Calculated properties

potassium zirconium tungsten oxide (K2ZrWO6) in Fm-3m / r²SCAN / unit-cell volume (40 atoms): 526.0 Å³ / volume per atom: 13.15 Å³
Ni3P (trinickel phosphide) in P-3c1 / r²SCAN / volume of the conventional unit cell (Z = 6): 254.9 Å³ / volume per atom: 10.62 Å³
Li-Ti-Al compound LiTi3Al4 in P4/mmm / GGA-PBEsol / conventional cell volume: 124.4 Å³ / number of formula units Z: 1 / volume per atom: 15.55 Å³
Hf-Li-Ni compound HfLiNi in I4mm / optPBE-vdW / cell volume (6 atoms): 92.57 Å³
simple cubic arsenic / r2SCAN+rVV10 / unit cell volume: 19.59 Å³ / number of atoms in the cell: 1
rubidium lithium zinc oxide (RbLiZnO2) in I-4m2 / SevenNet-l3i5+D3(BJ) (machine-learned potential) / unit cell volume: 140.6 Å³ / number of atoms in the cell: 10
CdCl2-type CdBr2 in R-3m / r2SCAN+D4 / unit cell volume (hexagonal axes): 264.0 Å³ / number of formula units Z: 3
calcium titanium manganese phosphide (CaTiMnP2) in I-4m2 / GGA-PBEsol / volume of the unit cell (Z = 2): 160.9 Å³
Mn2OF3 in Imma / r2SCAN+U / unit cell volume (24 atoms): 286.6 Å³
sodium bismuth scandium oxide (Na2BiScO4) in P2/m / r²SCAN / unit cell volume: 106.7 Å³ / number of atoms in the cell: 8
B2 AuZn / PET-OMat-S (machine-learned potential) / unit-cell volume: 32.33 Å³ / number of atoms in the cell: 2
ScPdAg in Fmm2 / r2SCAN+SOC / conventional cell volume: 211.7 Å³ / number of atoms in the cell: 12
Cd1 Mn3 Se2 Te2 in R3m / HSE (remark: not the ground state) / volume of the unit cell (hexagonal axes, Z = 3): 724.4 Å³
Heusler YCu2In / DFT-LDA / unit cell volume: 268.5 Å³ / number of formula units Z: 4
Li-Ir-Au-In compound Li4IrAuIn2 in P-6m2 / mBEEF / unit cell volume (Z = 1): 140.1 Å³ / volume per atom: 17.52 Å³
marcasite-type RuP2 in Pnnm / r²SCAN / cell volume V: 87.33 Å³ / number of atoms in the cell: 6 / volume per atom: 14.55 Å³